Computed values

compound & space group & theory & result \\
\hline
tetragonal Ba$_3$Sc$_2$F$_{12}$ & P4/mbm & r2SCAN & n(Ba 5p) per atom summed over filled states 5.9; barycentre of the filled part of the Ba 5p band referenced to the valence band edge E$_v$ -8.52 eV; n(Sc 3d) per atom summed over filled states 1.0; barycentre of the filled part of the Sc 3d band referenced to the valence band edge E$_v$ -2.30 eV; n(F 2p) per atom summed over filled states 5.7; barycentre of the filled part of the F 2p band referenced to the valence band edge E$_v$ -1.53 eV \\
trigonal TiCu$_2$P$_2$ & P$\bar{3}$m1 & r2SCAN & n(Ti 3d) per atom summed over filled states 2.9; barycentre of the filled part of the Ti 3d band referenced to the Fermi energy -2.91 eV; n(Cu 3d) per atom summed over filled states 9.7; barycentre of the filled part of the Cu 3d band referenced to the Fermi energy -3.94 eV; n(P 3p) per atom summed over filled states 4.2; barycentre of the filled part of the P 3p band referenced to the Fermi energy -4.48 eV \\
monoclinic Sc$_4$GeAs$_2$S & P2/m & r2SCAN & n(As 4s) per atom summed over filled states 1.6; barycentre of the filled part of the As 4s band referenced to the Fermi energy -10.92 eV; n(As 4p) per atom summed over filled states 4.1; barycentre of the filled part of the As 4p band referenced to the Fermi energy -2.77 eV; n(S 3p) per atom summed over filled states 4.8; barycentre of the filled part of the S 3p band referenced to the Fermi energy -4.62 eV \\
trigonal PdCu$_4$Ga & P$\bar{3}$m1 & r2SCAN & n(Ga 4p) per atom summed over filled states 2.8; barycentre of the filled part of the Ga 4p band referenced to the Fermi energy -3.95 eV \\
monoclinic LiCeSn$_2$Br$_8$ & P2/m & r²SCAN+U & n(Ce 5d) per atom summed over filled states 1.6; n(Ce 4f) per atom summed over filled states 1.2; barycentre of the filled part of the Ce 4f band referenced to the valence band edge E$_v$ -0.11 eV; n(Sn 5s) per atom summed over filled states 2.0; barycentre of the filled part of the Sn 5s band referenced to the valence band edge E$_v$ -5.03 eV; n(Sn 5p) per atom summed over filled states 1.4 \\
KBaI2Br & Cmcm & r²SCAN+rVV10 & n(K 3p) per atom summed over filled states 6.0; barycentre of the filled part of the K 3p band referenced to the valence band edge E$_v$ -12.60 eV; n(Ba 5p) per atom summed over filled states 6.0; barycentre of the filled part of the Ba 5p band referenced to the valence band edge E$_v$ -11.91 eV; n(I 5p) per atom summed over filled states 5.7; barycentre of the filled part of the I 5p band referenced to the valence band edge E$_v$ -0.93 eV \\
Nd2Pd3Ge5 & Ibam & r2SCAN & n(Ge 4p) per atom summed over filled states 2.7; barycentre of the filled part of the Ge 4p band referenced to the Fermi energy -3.62 eV \\
tetragonal Ti$_3$Cu$_2$Ga & P4/mmm & r2SCAN & n(Ga 4p) per atom summed over filled states 2.5; barycentre of the filled part of the Ga 4p band referenced to the Fermi energy -3.38 eV \\
triclinic C$_9$H$_{15}$NO$_4$ & P$\bar{1}$ & r²SCAN+rVV10 & n(C 2p) per atom summed over filled states 2.7; barycentre of the filled part of the C 2p band referenced to the valence band edge E$_v$ -5.54 eV; n(H 1s) per atom summed over filled states 0.6; barycentre of the filled part of the H 1s band referenced to the valence band edge E$_v$ -5.49 eV; n(O 2p) per atom summed over filled states 4.6; barycentre of the filled part of the O 2p band referenced to the valence band edge E$_v$ -3.95 eV \\
double perovskite cesium sodium iron chloride & - & r²SCAN+U+rVV10 & n(Cs 5p) per atom summed over filled states 6.0; barycentre of the filled part of the Cs 5p band referenced to the valence band edge E$_v$ -5.78 eV; n(Fe 3d) per atom summed over filled states 5.7; barycentre of the filled part of the Fe 3d band referenced to the valence band edge E$_v$ -5.80 eV; n(Cl 3p) per atom summed over filled states 5.7; barycentre of the filled part of the Cl 3p band referenced to the valence band edge E$_v$ -1.27 eV \\
tetragonal Cs$_2$PdAt$_2$Cl$_4$ & I4/mmm & r²SCAN+rVV10 & n(Cs 5p) per atom summed over filled states 6.0; barycentre of the filled part of the Cs 5p band referenced to the valence band edge E$_v$ -7.36 eV; n(Pd 4d) per atom summed over filled states 8.7; barycentre of the filled part of the Pd 4d band referenced to the valence band edge E$_v$ -2.80 eV; n(At 6p) per atom summed over filled states 5.0; barycentre of the filled part of the At 6p band referenced to the valence band edge E$_v$ -1.49 eV \\
CaSn2Sb & P4/mmm & r²SCAN+rVV10 & n(Sn 5s) per atom summed over filled states 1.7; barycentre of the filled part of the Sn 5s band referenced to the Fermi energy -6.83 eV; n(Sn 5p) per atom summed over filled states 2.6; barycentre of the filled part of the Sn 5p band referenced to the Fermi energy -3.09 eV; n(Sb 5s) per atom summed over filled states 1.8; barycentre of the filled part of the Sb 5s band referenced to the Fermi energy -9.26 eV \\
monoclinic ordered LaGe$_{0.5}$Si$_{0.5}$ & C2/m & r2SCAN & n(Ge 4p) per atom summed over filled states 2.8; barycentre of the filled part of the Ge 4p band referenced to the Fermi energy -2.34 eV; n(Si 3p) per atom summed over filled states 2.8; barycentre of the filled part of the Si 3p band referenced to the Fermi energy -2.48 eV \\
tetragonal HfTiPd & I4mm & r2SCAN & n(Hf 5d) per atom summed over filled states 3.1; barycentre of the filled part of the Hf 5d band referenced to the Fermi energy -1.91 eV; n(Ti 3d) per atom summed over filled states 2.8; barycentre of the filled part of the Ti 3d band referenced to the Fermi energy -1.49 eV; n(Pd 4d) per atom summed over filled states 9.2; barycentre of the filled part of the Pd 4d band referenced to the Fermi energy -3.99 eV \\
monoclinic Ca$_2$CrReO$_6$ & P2$_1$/c & r²SCAN+U & n(Cr 3d) per atom summed over filled states 4.1; barycentre of the filled part of the Cr 3d band referenced to the Fermi energy -3.74 eV; n(Re 5d) per atom summed over filled states 4.4; barycentre of the filled part of the Re 5d band referenced to the Fermi energy -5.22 eV; n(O 2p) per atom summed over filled states 5.1; barycentre of the filled part of the O 2p band referenced to the Fermi energy -4.90 eV \\
orthorhombic La$_3$Ni$_3$Zn & Cmcm & r2SCAN & n(La 5d) per atom summed over filled states 2.5; barycentre of the filled part of the La 5d band referenced to the Fermi energy -1.98 eV; n(La 4f) per atom summed over filled states 0.2; barycentre of the filled part of the La 4f band referenced to the Fermi energy -1.58 eV; n(Ni 3d) per atom summed over filled states 8.9; barycentre of the filled part of the Ni 3d band referenced to the Fermi energy -1.86 eV \\
rhombohedral K$_2$AgAl$_3$F$_{12}$ & R$\bar{3}$m & r2SCAN & n(F 2p) per atom summed over filled states 5.7; barycentre of the filled part of the F 2p band referenced to the valence band edge E$_v$ -4.45 eV \\
tetragonal Sr$_2$Rh$_4$InAs$_3$ & P$\bar{4}$m2 & r2SCAN & n(Rh 4d) per atom summed over filled states 8.5; barycentre of the filled part of the Rh 4d band referenced to the Fermi energy -2.61 eV; n(In 5s) per atom summed over filled states 1.2; barycentre of the filled part of the In 5s band referenced to the Fermi energy -6.11 eV; n(In 5p) per atom summed over filled states 2.0; n(As 4s) per atom summed over filled states 1.6 \\
trigonal NaGaP$_2$Se$_6$ & P$\bar{3}$1c & r²SCAN+rVV10 & n(Ga 4s) per atom summed over filled states 1.1; barycentre of the filled part of the Ga 4s band referenced to the valence band edge E$_v$ -6.40 eV; n(Ga 4p) per atom summed over filled states 1.8; n(P 3p) per atom summed over filled states 3.1; n(Se 4p) per atom summed over filled states 4.4; barycentre of the filled part of the Se 4p band referenced to the valence band edge E$_v$ -2.04 eV \\
orthorhombic CaNi$_5$Ga$_2$ & Immm & r2SCAN & n(Ni 3d) per atom summed over filled states 8.9; barycentre of the filled part of the Ni 3d band referenced to the Fermi energy -1.70 eV; n(Ga 4s) per atom summed over filled states 1.4; barycentre of the filled part of the Ga 4s band referenced to the Fermi energy -6.97 eV; n(Ga 4p) per atom summed over filled states 2.6; barycentre of the filled part of the Ga 4p band referenced to the Fermi energy -3.27 eV \\
LiLa2OsO6 & P21/c & r2SCAN & n(La 5d) per atom summed over filled states 1.1; barycentre of the filled part of the La 5d band referenced to the valence band edge E$_v$ -4.01 eV; n(La 4f) per atom summed over filled states 0.2; barycentre of the filled part of the La 4f band referenced to the valence band edge E$_v$ -2.98 eV; n(Os 5d) per atom summed over filled states 5.2; barycentre of the filled part of the Os 5d band referenced to the valence band edge E$_v$ -4.45 eV \\
Pu3PN3 & R-3 & r2SCAN & n(Pu 6d) per atom summed over filled states 1.8; barycentre of the filled part of the Pu 6d band referenced to the valence band edge E$_v$ -3.12 eV; n(Pu 5f) per atom summed over filled states 5.0; barycentre of the filled part of the Pu 5f band referenced to the valence band edge E$_v$ -1.36 eV; n(P 3p) per atom summed over filled states 3.5; barycentre of the filled part of the P 3p band referenced to the valence band edge E$_v$ -1.71 eV \\
tetragonal CaPd$_2$Si$_2$ & P4/nmm & r2SCAN & n(Pd 4d) per atom summed over filled states 9.3; barycentre of the filled part of the Pd 4d band referenced to the Fermi energy -4.14 eV; n(Si 3p) per atom summed over filled states 3.1; barycentre of the filled part of the Si 3p band referenced to the Fermi energy -3.41 eV \\
YBi3V4O16 & C222 & r2SCAN & n(Y 4d) per atom summed over filled states 1.1; barycentre of the filled part of the Y 4d band referenced to the valence band edge E$_v$ -2.94 eV; n(Bi 6s) per atom summed over filled states 1.8; barycentre of the filled part of the Bi 6s band referenced to the valence band edge E$_v$ -7.54 eV; n(Bi 6p) per atom summed over filled states 1.1; barycentre of the filled part of the Bi 6p band referenced to the valence band edge E$_v$ -4.10 eV \\
YMnInSe3 & P21/m & r²SCAN+rVV10 & n(Se 4p) per atom summed over filled states 4.7; barycentre of the filled part of the Se 4p band referenced to the valence band edge E$_v$ -2.71 eV \\
monoclinic NbCoB & P2$_1$/m & r2SCAN & n(Nb 4d) per atom summed over filled states 4.1; barycentre of the filled part of the Nb 4d band referenced to the Fermi energy -3.05 eV; n(Co 3d) per atom summed over filled states 7.8; barycentre of the filled part of the Co 3d band referenced to the Fermi energy -2.35 eV; n(B 2p) per atom summed over filled states 2.7; barycentre of the filled part of the B 2p band referenced to the Fermi energy -3.59 eV \\
cubic Ba$_2$MnScO$_6$ & Fm$\bar{3}$m & r²SCAN+U & n(O 2p) per atom summed over filled states 5.1; barycentre of the filled part of the O 2p band referenced to the Fermi energy -1.84 eV \\
tetragonal Na$_4$SbI & I4$_1$/amd & r²SCAN+rVV10 & n(Sb 5s) per atom summed over filled states 1.7; barycentre of the filled part of the Sb 5s band referenced to the valence band edge E$_v$ -7.55 eV; n(Sb 5p) per atom summed over filled states 4.8; barycentre of the filled part of the Sb 5p band referenced to the valence band edge E$_v$ -0.57 eV; n(I 5p) per atom summed over filled states 5.7; barycentre of the filled part of the I 5p band referenced to the valence band edge E$_v$ -3.87 eV \\
monoclinic ordered MgIn$_{0.5}$Ga$_{1.5}$ & C2/c & r2SCAN & n(Ga 4p) per atom summed over filled states 2.3; barycentre of the filled part of the Ga 4p band referenced to the Fermi energy -3.60 eV \\
tetragonal CaLa$_3$Pd$_{12}$ & P4/mmm & r2SCAN & n(La 5d) per atom summed over filled states 2.2; barycentre of the filled part of the La 5d band referenced to the Fermi energy -2.95 eV; n(La 4f) per atom summed over filled states 0.3; barycentre of the filled part of the La 4f band referenced to the Fermi energy -2.36 eV; n(Pd 4d) per atom summed over filled states 9.4; barycentre of the filled part of the Pd 4d band referenced to the Fermi energy -2.51 eV \\
HfAgGa & P-6m2 & r2SCAN & n(Hf 5d) per atom summed over filled states 3.1; barycentre of the filled part of the Hf 5d band referenced to the Fermi energy -2.18 eV; n(Ag 4d) per atom summed over filled states 9.6; barycentre of the filled part of the Ag 4d band referenced to the Fermi energy -5.65 eV; n(Ga 4s) per atom summed over filled states 1.2; barycentre of the filled part of the Ga 4s band referenced to the Fermi energy -6.88 eV \\
monoclinic C$_{12}$H$_{28}$Cd$_3$N$_{30}$O$_2$ & C2 & r²SCAN+rVV10 & n(Cd 4d) per atom summed over filled states 10; barycentre of the filled part of the Cd 4d band referenced to the valence band edge E$_v$ -7.34 eV; n(C 2p) per atom summed over filled states 2.0; barycentre of the filled part of the C 2p band referenced to the valence band edge E$_v$ -6.51 eV; n(O 2p) per atom summed over filled states 5.1; barycentre of the filled part of the O 2p band referenced to the valence band edge E$_v$ -5.78 eV \\